Task: estimate the r2SCAN, harmonic, at constant volume result for Ba3NaO21Ta3Ti5 (Cmc2_1, orthorhombic) (element: Ti).
Answer: constant-volume heat capacity at 298 K (r2SCAN, harmonic approximation) 637 J/(mol K)

Task: estimate the DFT-r2SCAN result for TiAuIn (P63/mmc).
Answer: E_above_hull 46 meV atom⁻¹, atomization energy per atom 3.84 eV atom⁻¹, D(EF) 0.42 per eV per atom, Sommerfeld constant without mass enhancement 2.97 mJ/(mol K²), mass density 10.58 g/cm^3 and formation energy E_f calculated with spin–orbit coupling (SOC) -0.363 eV atom⁻¹

Task: estimate the PET-OMAD-S (machine-learned potential) result for CoO2Pt (R-3m, rhombohedral).
Answer: lowest optical phonon frequency at Γ (imaginary shown as negative) 156.6 cm^-1, αV/3 (300 K) 5.116 ppm/°C, linear thermal expansion coefficient perpendicular to the c axis at 300 K 5.402 ppm/°C, linear thermal expansion coefficient parallel to the c axis at 300 K 4.544 ppm/°C, mean Gruneisen parameter ⟨γ⟩ (300 K) 1.317 and isobaric heat capacity Cp at T = 300 K 70.80 J/(mol K)

Q: What does DFT-r2SCAN give for Ga3NiSr2 (Pmm2, orthorhombic)?
A: The E_above_hull is 92 meV atom⁻¹, the atomization energy per atom is 3.22 eV atom⁻¹, the D(EF) is 0.71 per eV per atom, the Sommerfeld constant without mass enhancement is 10.02 mJ/(mol K²) and the mass density is 5.04 g/cm^3.

Task: estimate the DFT-r2SCAN result for amorphous Zr65Cu35 alloy (at.%) (remark: a learned potential made the glass).
Answer: vibrational entropy at 300 K 4.62 k_B per atom and zero-point energy per atom 25.5 meV atom⁻¹

Task: estimate the PBEsol+DMFT result for CdMgRh8Sn2Zn4 (I4/mmm, tetragonal).
Answer: γ 15.79 mJ/(mol K²)

Q: What does PET-OMAD-S (machine-learned potential) give for PdBaAs (P-6m2)?
A: The lowest optical phonon frequency at Γ (imaginary shown as negative) is 71.79 cm^-1, the αV/3 (300 K) is 16.87 ppm/°C, the linear thermal expansion coefficient perpendicular to the c axis at 300 K is 5.311 ppm/°C, the linear thermal expansion coefficient parallel to the c axis at 300 K is 40.00 ppm/°C, the mean Gruneisen parameter ⟨γ⟩ (300 K) is 1.855 and the isobaric heat capacity Cp at T = 300 K is 75.00 J/(mol K).

Task: estimate the DFT-r2SCAN result for AuPd5Ti6 (Cmmm, orthorhombic).
Answer: E_above_hull 22 meV atom⁻¹, atomization energy per atom 4.86 eV atom⁻¹, D(EF) 0.79 per eV per atom, Sommerfeld constant without mass enhancement 22.4 mJ/(mol K²), mass density 8.99 g/cm^3 and formation energy E_f calculated with spin–orbit coupling (SOC) -0.535 eV atom⁻¹

Q: What does r2SCAN, harmonic give for Cu2ScTe3 (C2/m, monoclinic)?
A: The phonon entropy at 298 K calculated with r2SCAN is 240.6 J/(mol K), the highest q = 0 phonon frequency from the analytic part of the r2SCAN dynamical matrix is 241 cm^-1, the max. imag. phonon freq. (r2SCAN, listed as negative, 0 if none) is 0 cm^-1, the softest optical mode frequency at the Γ point (r2SCAN, negative for an unstable mode) is 45 cm^-1, the average phonon frequency (r2SCAN) is 129 cm^-1 and the phonon zero-point energy computed with the r2SCAN functional is 24.0 meV atom⁻¹.

Q: What does DFT-r2SCAN give for Al3CaPd (Pnma, orthorhombic)?
A: The E_above_hull is 54 meV atom⁻¹, the atomization energy per atom is 3.98 eV atom⁻¹, the D(EF) is 0.29 per eV per atom, the Sommerfeld constant without mass enhancement is 3.45 mJ/(mol K²) and the mass density is 3.91 g/cm^3.

Task: estimate the DFT-r2SCAN result for S2Sc3Se2 (C2/m, monoclinic).
Answer: isochoric molar heat capacity at 50 K 33.6 J/(mol K), isochoric molar heat capacity at 100 K 93.8 J/(mol K), isochoric molar heat capacity at 200 K 145.6 J/(mol K), isochoric molar heat capacity at 298 K 160.3 J/(mol K), isochoric molar heat capacity at 600 K 170.8 J/(mol K) and isochoric molar heat capacity at 1000 K 173.6 J/(mol K)

Task: estimate the PBEsol+DMFT result for Ti2InN (R-3m).
Answer: γ 8.048 mJ/(mol K²)

Q: What does DFT-r2SCAN give for amorphous Zr67W28Al5 alloy (at.%) (remark: a learned potential made the glass; some cells are partly ordered)?
A: The vibrational entropy at 300 K is 4.65 k_B per atom and the zero-point energy per atom is 25.7 meV atom⁻¹.

Q: What does DFT-r2SCAN give for BiIn7 (I4/mmm, tetragonal)?
A: The atomization energy per atom is 2.36 eV atom⁻¹, the D(EF) is 0.42 per eV per atom, the Sommerfeld constant without mass enhancement is 7.92 mJ/(mol K²), the mass density is 7.69 g/cm^3 and the formation energy E_f calculated with spin–orbit coupling (SOC) is 0.027 eV atom⁻¹.

Task: estimate the r2SCAN+rVV10 result for GaGeS (R-3m, rhombohedral).
Answer: vibrational entropy at 50 K 10.5 J/(mol K), vibrational entropy at 100 K 30.0 J/(mol K), vibrational entropy at 200 K 65.4 J/(mol K), vibrational entropy at 298 K 91.2 J/(mol K), vibrational entropy at 600 K 141.0 J/(mol K) and vibrational entropy at 1000 K 178.5 J/(mol K)

Task: estimate the r2SCAN, harmonic, at constant volume result for C8Si2Ti9 (P-3m1, trigonal).
Answer: constant-volume heat capacity at 298 K (r2SCAN, harmonic approximation) 334 J/(mol K)

Q: What does DFT-r2SCAN give for V2S3 (divanadium trisulfide) (P2_1/c, monoclinic)?
A: The E_above_hull is 18 meV atom⁻¹, the atomization energy per atom is 4.86 eV atom⁻¹, the D(EF) is 0.26 per eV per atom, the Sommerfeld constant without mass enhancement is 3.00 mJ/(mol K²) and the mass density is 3.82 g/cm^3.
Experiment gives V2S3 (phase not stated) a density of 4.72 g/cm³ (294 K).

Task: estimate the DFT-r2SCAN result for CHfNZr (P4/mmm, tetragonal).
Answer: S(298.15 K) 77.24 J/(mol K)

Task: estimate the DFT-r2SCAN result for AgNO3 (R3c).
Answer: vibrational entropy at 50 K 25.5 J/(mol K), vibrational entropy at 100 K 57.0 J/(mol K), vibrational entropy at 200 K 102.0 J/(mol K), vibrational entropy at 298 K 133.5 J/(mol K), vibrational entropy at 600 K 200.0 J/(mol K) and vibrational entropy at 1000 K 257.0 J/(mol K)
Experiment gives AgNO3 (Pbca) a standard entropy of 140.92 J/(mol K) (298.15 K).

Task: estimate the DFT-r2SCAN result for Al8Cr4Yb (I4/mmm, tetragonal).
Answer: E_above_hull 5 meV atom⁻¹, atomization energy per atom 3.72 eV atom⁻¹, D(EF) 0.38 per eV per atom, Sommerfeld constant without mass enhancement 11.6 mJ/(mol K²), mass density 4.69 g/cm^3 and formation energy E_f calculated with spin–orbit coupling (SOC) -0.282 eV atom⁻¹

Q: What does DFT-r2SCAN give for CuLa2Rh3Si4 (P-4m2, tetragonal)?
A: The E_above_hull is 88 meV atom⁻¹, the atomization energy per atom is 5.59 eV atom⁻¹, the D(EF) is 0.67 per eV per atom, the Sommerfeld constant without mass enhancement is 15.9 mJ/(mol K²) and the mass density is 7.21 g/cm^3.

Q: What does PBEsol+DMFT give for InPd3Se2Sn (R-3m, rhombohedral)?
A: The γ is 8.603 mJ/(mol K²).

Q: What does r2SCAN+rVV10 give for Y8Si3PTe3 (R-3m)?
A: The E_above_hull is 93 meV atom⁻¹, the atomization energy per atom is 5.27 eV atom⁻¹, the D(EF) is 0.36 per eV per atom, the Sommerfeld constant without mass enhancement is 12.6 mJ/(mol K²), the mass density is 4.78 g/cm^3 and the formation energy E_f calculated with spin–orbit coupling (SOC) is -1.253 eV atom⁻¹.

Task: estimate the DFT-PBEsol result for AgMgPdZr (F-43m, cubic).
Answer: lowest optical phonon frequency at Γ (imaginary shown as negative) 81.84 cm^-1, αV/3 (300 K) 12.27 ppm/°C, mean Gruneisen parameter ⟨γ⟩ (300 K) 1.922, isobaric heat capacity Cp at T = 300 K 99.20 J/(mol K) and S(298.15 K) 157.20 J/(mol K)

Q: What does r2SCAN+rVV10 give for La4IrTeS2 (P2/m)?
A: The E_above_hull is 86 meV atom⁻¹, the atomization energy per atom is 5.95 eV atom⁻¹, the D(EF) is 0.63 per eV per atom, the Sommerfeld constant without mass enhancement is 11.92 mJ/(mol K²), the mass density is 6.94 g/cm^3 and the formation energy E_f calculated with spin–orbit coupling (SOC) is -1.793 eV atom⁻¹.

Task: estimate the DFT-r2SCAN result for Ir4Sn4Y3 (Immm, orthorhombic).
Answer: E_above_hull 196 meV atom⁻¹, atomization energy per atom 5.50 eV atom⁻¹, D(EF) 0.52 per eV per atom, Sommerfeld constant without mass enhancement 13.5 mJ/(mol K²), mass density 10.54 g/cm^3 and formation energy E_f calculated with spin–orbit coupling (SOC) -0.593 eV atom⁻¹

Q: What does DFT-r2SCAN give for Ga2Hf3N2V (P3m1, trigonal)?
A: The E_above_hull is 110 meV atom⁻¹, the atomization energy per atom is 5.97 eV atom⁻¹, the D(EF) is 0.28 per eV per atom, the Sommerfeld constant without mass enhancement is 5.28 mJ/(mol K²), the mass density is 10.7 g/cm^3 and the formation energy E_f calculated with spin–orbit coupling (SOC) is -1.090 eV atom⁻¹.

Task: estimate the DFT-r2SCAN result for Ag7S3Se (Cm, monoclinic).
Answer: E_above_hull 41 meV atom⁻¹, atomization energy per atom 2.94 eV atom⁻¹, D(EF) 0.35 per eV per atom, Sommerfeld constant without mass enhancement 8.9 mJ/(mol K²) and mass density 6.79 g/cm^3

Task: estimate the PBEsol+DMFT result for RuTa3 (Fm-3m, cubic).
Answer: γ 5.408 mJ/(mol K²)

Task: estimate the r2SCAN+rVV10 result for CdHg2SSe2 (Cmc2_1, orthorhombic).
Answer: vibrational entropy at 50 K 73.8 J/(mol K), vibrational entropy at 100 K 136.8 J/(mol K), vibrational entropy at 200 K 223.8 J/(mol K), vibrational entropy at 298 K 279.6 J/(mol K), vibrational entropy at 600 K 382.2 J/(mol K) and vibrational entropy at 1000 K 457.8 J/(mol K)

Task: estimate the DFT-r2SCAN result for Cu9Ti (C2/m, monoclinic).
Answer: E_above_hull 24 meV atom⁻¹, atomization energy per atom 3.99 eV atom⁻¹, D(EF) 0.43 per eV per atom, Sommerfeld constant without mass enhancement 10.2 mJ/(mol K²) and mass density 8.63 g/cm^3

Q: What does PBEsol+DMFT give for BaPd2Sn2 (P-1, triclinic)?
A: The γ is 5.980 mJ/(mol K²).